First-principles data

Q: What does SevenNet-0 (machine-learned potential) give for FePt3 [P4/mmm]?
A: The cell volume (4 atoms) is 58.46 Å³ and the volume per atom is 14.62 Å³.

Q: What does rVV10 give for V2Sn2S3Se5 [Cm]?
A: The unit cell volume (24 atoms) is 540.8 Å³ and the volume per atom is 22.53 Å³.

Task: estimate the r2SCAN+rVV10 result for Ti2Ni3As4 [P-6m2].
Answer: conventional cell volume (9 atoms) 134.4 Å³

Task: estimate the DFT (PBE) result for WFePtNi [P4mm].
Answer: unit cell volume 54.66 Å³ and number of formula units Z 1